- CrSbS3 (Pnma): r2SCAN+rVV10 phonon entropy at 50 K 14.0 J/(mol K), phonon entropy at 100 K 42.5 J/(mol K), phonon entropy at 200 K 99.0 J/(mol K), phonon entropy at 298 K 141.5 J/(mol K), phonon entropy at 600 K 223.5 J/(mol K), phonon entropy at 1000 K 286.0 J/(mol K)
- K3 Si1 Te3 (C2/m, monoclinic): r2SCAN+rVV10 phonon entropy at 50 K 63.0 J/(mol K), phonon entropy at 100 K 142.1 J/(mol K), phonon entropy at 200 K 244.3 J/(mol K), phonon entropy at 298 K 310.1 J/(mol K), phonon entropy at 600 K 429.1 J/(mol K), phonon entropy at 1000 K 517.3 J/(mol K)
- Fe1 Ga1 Mn2 O6 (P1, triclinic): r2SCAN+U phonon entropy at 50 K 6 J/(mol K), phonon entropy at 100 K 32 J/(mol K), phonon entropy at 200 K 105 J/(mol K), phonon entropy at 298 K 173 J/(mol K), phonon entropy at 600 K 323 J/(mol K), phonon entropy at 1000 K 444 J/(mol K)
- Cr3 Rb1 S3 (P6$_{3}$/m, hexagonal): r2SCAN phonon entropy at 50 K 25.2 J/(mol K), phonon entropy at 100 K 71.4 J/(mol K), phonon entropy at 200 K 155.4 J/(mol K), phonon entropy at 298 K 216.3 J/(mol K), phonon entropy at 600 K 332.5 J/(mol K), phonon entropy at 1000 K 420.7 J/(mol K)